| Crystal | Space group | Method | Result |
|---|---|---|---|
| orthorhombic CsEr2Cu3Se5 | Cmcm, no. 63 | r2SCAN | occupied Se 4p band center relative to the valence band maximum -3.18 eV |
| Fr2RbTlBr6 | Fm-3m | r²SCAN+rVV10 | occupied Br 4p band center relative to the valence band maximum -0.80 eV |
| orthorhombic Na2PbTeSe | Cmcm, no. 63 | r²SCAN+rVV10 | occupied Te 5p band center relative to the valence band maximum -1.92 eV; Se 4p electron count per atom (filled states) 4.8; occupied Se 4p band center relative to the valence band maximum -2.10 eV |
| Ba2CdUS5 | Cmc21 | r²SCAN+rVV10 | occupied U 5f band center relative to the valence band maximum -1.10 eV; S 3p electron count per atom (filled states) 5.0; occupied S 3p band center relative to the valence band maximum -2.83 eV |
| LaPI | C2/m | r²SCAN+rVV10 | occupied I 5p band center relative to the valence band maximum -2.97 eV |
| tetragonal AgCuAl2S4 | I-42m, no. 121 | r2SCAN | occupied S 3p band center relative to the valence band maximum -3.98 eV |
| monoclinic TlAuBr2Cl2 | C2/c, no. 15 | r²SCAN+rVV10 | occupied Br 4p band center relative to the valence band maximum -1.50 eV; Cl 3p electron count per atom (filled states) 5.3; occupied Cl 3p band center relative to the valence band maximum -2.06 eV |
| Na2HfTe2S | C2/m | r²SCAN+rVV10 | occupied S 3p band center relative to the valence band maximum -3.32 eV |
| tetragonal Cs2CeBr2Cl4 | I4/mmm, no. 139 | r²SCAN+rVV10 | occupied Br 4p band center relative to the valence band maximum -0.80 eV; Cl 3p electron count per atom (filled states) 5.4; occupied Cl 3p band center relative to the valence band maximum -1.39 eV |
| hexagonal LaHICl | P63mc, no. 186 | r²SCAN+rVV10 | occupied I 5p band center relative to the valence band maximum -1.07 eV; Cl 3p electron count per atom (filled states) 5.4; occupied Cl 3p band center relative to the valence band maximum -2.72 eV |
| triclinic CsBiSn2Br8 | P-1, no. 2 | r²SCAN+rVV10 | occupied Sn 5s band center relative to the valence band maximum -5.00 eV; Sn 5p electron count per atom (filled states) 1.5; Br 4p electron count per atom (filled states) 5.4; occupied Br 4p band center relative to the valence band maximum -2.02 eV |
| monoclinic K2PuSe3 | C2/m, no. 12 | r²SCAN+rVV10 | occupied Se 4p band center relative to the valence band maximum -1.40 eV |
| monoclinic BaErAgS3 | C2/m, no. 12 | r2SCAN | occupied S 3p band center relative to the valence band maximum -2.55 eV |
| orthorhombic Rb2PbInCl5 | Cmc21, no. 36 | r²SCAN+rVV10 | occupied In 5s band center relative to the valence band maximum -2.81 eV; In 5p electron count per atom (filled states) 0.9; Cl 3p electron count per atom (filled states) 5.6; occupied Cl 3p band center relative to the valence band maximum -3.20 eV |
| monoclinic Cu2CdSnTe3S | Cm, no. 8 | r²SCAN+rVV10 | occupied S 3p band center relative to the valence band maximum -4.23 eV |
| orthorhombic RbBa2NpS5 | Immm, no. 71 | r²SCAN+rVV10 | occupied Np 5f band center relative to the valence band maximum -1.36 eV; S 3p electron count per atom (filled states) 4.9; occupied S 3p band center relative to the valence band maximum -2.01 eV |
| monoclinic BaLaBi2S6 | P21/c, no. 14 | r²SCAN+rVV10 | occupied Bi 6s band center relative to the valence band maximum -10.54 eV; Bi 6p electron count per atom (filled states) 2.2; S 3p electron count per atom (filled states) 4.8; occupied S 3p band center relative to the valence band maximum -2.75 eV |
| rhombohedral RbPaCl6 | R-3m, no. 166 | r²SCAN+rVV10 | occupied Cl 3p band center relative to the valence band maximum -1.50 eV |
| monoclinic CrPSeS3 | C2/m, no. 12 | r²SCAN+rVV10 | occupied S 3p band center relative to the valence band maximum -2.91 eV |
| Tl5AgI4Br2 | Amm2 | r²SCAN+rVV10 | occupied I 5p band center relative to the valence band maximum -1.85 eV; Br 4p electron count per atom (filled states) 5.4; occupied Br 4p band center relative to the valence band maximum -2.10 eV |
| GaTiV3Se8 | R3m | r2SCAN | occupied V 3d band center relative to the valence band maximum -1.84 eV; Se 4p electron count per atom (filled states) 4.5; occupied Se 4p band center relative to the valence band maximum -2.95 eV |
| TlSe-type KInS2 | I4/mcm | r2SCAN | occupied S 3p band center relative to the valence band maximum -1.45 eV |
| K2SnBr6 | P21/c | r²SCAN+rVV10 | occupied Br 4p band center relative to the valence band maximum -1.15 eV |
| defect chalcopyrite ZnGa2Se4 | - | r2SCAN | occupied Se 4p band center relative to the valence band maximum -2.30 eV |
| tetragonal CuGaCl4 | P-42c, no. 112 | r2SCAN | occupied Cl 3p band center relative to the valence band maximum -3.98 eV |
| Cu2PuBr6 | P21/c | r²SCAN+U+rVV10 | occupied Br 4p band center relative to the valence band maximum -2.42 eV |
| orthorhombic KCaInSe3 | Cmcm, no. 63 | r²SCAN+rVV10 | occupied Se 4p band center relative to the valence band maximum -1.52 eV |
| monoclinic NaBa2AcTe4 | P2/m, no. 10 | r²SCAN+rVV10 | occupied Te 5s band center relative to the valence band maximum -9.58 eV; Te 5p electron count per atom (filled states) 5.1; occupied Te 5p band center relative to the valence band maximum -1.23 eV |